Q: What does PBEsol+DMFT give for a LaFeIrSi2(1 0 0) slab [I-4m2] (6.1 Å film)?
A: The electronic heat capacity coefficient is 64.55 mJ/(mol K²).

Q: What does r²SCAN give for Hf2Al [I4/mcm]?
A: The heat capacity at 50 K and constant volume is 27.0 J/(mol K), the heat capacity at 100 K and constant volume is 48.3 J/(mol K), the heat capacity at 200 K and constant volume is 64.5 J/(mol K), the heat capacity at 298 K and constant volume is 69.6 J/(mol K), the heat capacity at 600 K and constant volume is 73.5 J/(mol K) and the heat capacity at 1000 K and constant volume is 74.4 J/(mol K).

Q: What does PBEsol+DMFT give for La4CoBi2 [P2_1/m]?
A: The electronic heat capacity coefficient is 11.228 mJ/(mol K²).

Task: estimate the r²SCAN result for LaRuGe2 [P2_1/m].
Answer: energy above hull (E_hull) 3 meV atom⁻¹, cohesive energy 5.25 eV per atom, electronic DOS g(E_F) 0.37 per eV per atom, bare electronic specific heat coefficient γ 3.48 mJ/(mol K²) and crystallographic density D_x 7.74 g/cm³

Task: estimate the r²SCAN result for LaMgZn [P-6m2].
Answer: energy above hull (E_hull) 87 meV atom⁻¹, cohesive energy 2.57 eV per atom, electronic DOS g(E_F) 0.78 per eV per atom, bare electronic specific heat coefficient γ 5.55 mJ/(mol K²) and crystallographic density D_x 5.01 g/cm³

Q: What does PBEsol+DMFT give for Nb3Pd [Cmmm]?
A: The electronic heat capacity coefficient is 8.324 mJ/(mol K²).

Q: What does PBEsol+DMFT give for Hf3Co [P4/mmm]?
A: The electronic heat capacity coefficient is 13.160 mJ/(mol K²).

Task: estimate the r²SCAN result for ordered LaAu2Sn0.5Ge1.5 [P-4m2].
Answer: energy above hull (E_hull) 7 meV atom⁻¹, cohesive energy 4.29 eV per atom, electronic DOS g(E_F) 0.38 per eV per atom, bare electronic specific heat coefficient γ 4.45 mJ/(mol K²), crystallographic density D_x 10.63 g/cm³ and ΔH_f (incl. SOC) -0.661 eV per atom

Task: estimate the PBEsol+DMFT result for Ti2MnFeNi2Al2 [P-4m2].
Answer: electronic heat capacity coefficient 19.248 mJ/(mol K²)

Task: estimate the r²SCAN result for Y4Ir7Si6 [Im-3m].
Answer: energy above hull (E_hull) 63 meV atom⁻¹, cohesive energy 6.64 eV per atom, electronic DOS g(E_F) 0.37 per eV per atom, bare electronic specific heat coefficient γ 14.8 mJ/(mol K²), crystallographic density D_x 11.03 g/cm³ and ΔH_f (incl. SOC) -1.076 eV per atom

Task: estimate the r2SCAN+rVV10 result for Ag3Cr(NH3)6(CN)6·2H2O [P-1].
Answer: heat capacity at 50 K and constant volume 152 J/(mol K), heat capacity at 100 K and constant volume 313 J/(mol K), heat capacity at 200 K and constant volume 506 J/(mol K), heat capacity at 298 K and constant volume 607 J/(mol K), heat capacity at 600 K and constant volume 773 J/(mol K) and heat capacity at 1000 K and constant volume 897 J/(mol K)

Task: estimate the PBEsol+DMFT result for Ba6Co2NiGe3 [Cm].
Answer: electronic heat capacity coefficient 36.17 mJ/(mol K²)